First-principles data

Q: What does r2SCAN+U give for FeAuF6 [P-1]?
A: The volume is 13.8 Å³/atom.